With GGA-PBEsol, we obtain for Fe4GaInNi2 in P-4m2 a conventional cell volume of 97.37 Å³, a number of formula units Z of 1 and a volume per atom of 12.17 Å³.
Calculations on Ge3P4Sn in C2/m with r2SCAN+D3(BJ) yield a unit cell volume of 731.2 Å³ and a number of formula units Z of 4.